Calculated properties

Q: What does HSE06 give for a Sc-site vacancy in ScYRb₂Te₄ (space group #10)?
A: The (-/3-) defect level above the top of the valence band is 0.81 eV and the (-/3-) defect level below the bottom of the conduction band is 0.96 eV.

Task: estimate the DD-RSH-CAM result for Nb substituting for Ti in SnTiO₃ (space group #11).
Answer: (+/0) defect level above the top of the valence band 2.35 eV and (+/0) defect level below the bottom of the conduction band 1.36 eV

Task: estimate the HSE06 result for Si substituting for Ga in TiGa₄O₈ (space group #12) (crystallographic site 4i, (x, y, z) = (0.46, 0, 0.29)) (remark: further charges may be stable).
Answer: (+/0) defect level above the top of the valence band 3.62 eV and (+/0) defect level below the bottom of the conduction band 0.65 eV

Task: estimate the HSE06 result for Ta substituting for Nb in non-crystalline Nb₂₈.₅₇O₇₁.₄₃ (average over sites) (remark: this method failed its lab check; a learned potential made the glass).
Answer: (+/0) defect level above the top of the valence band 0.95 eV and (+/0) defect level below the bottom of the conduction band 3.37 eV

Task: estimate the r²SCAN+rVV10 with HSE06 band edges result for Cr substituting for Bi in BiSbTe₃ (space group #10).
Answer: (0/-) defect level above the top of the valence band 0.51 eV and (0/-) defect level below the bottom of the conduction band 0.12 eV

Q: What does HSE06 give for Li on Sr's site in Sr2ZnMoO6 (space group I4/m)?
A: The (+/-) defect level above the top of the valence band is 1.09 eV and the (+/-) defect level below the bottom of the conduction band is 2.55 eV.

Q: What does HSE06 give for Nb substituting for Hf in HfS₂ (space group #227)?
A: The (+/0) defect level above the top of the valence band is 1.02 eV, the (+/0) defect level below the bottom of the conduction band is 0.41 eV, the (0/-) defect level above the top of the valence band is 1.39 eV and the (0/-) defect level below the bottom of the conduction band is 0.04 eV.

Q: What does r²SCAN with HSE06 band edges give for Er substituting for Ca in triclinic CaSi₂O₅ (crystallographic site 2i, (x, y, z) = (0.32, 0.96, 0.32)) (remark: 4f levels left out)?
A: The (-/2-) defect level above the top of the valence band is 6.65 eV, the (-/2-) defect level below the bottom of the conduction band is 0.29 eV, the (2-/3-) defect level above the top of the valence band is 6.74 eV and the (2-/3-) defect level below the bottom of the conduction band is 0.20 eV.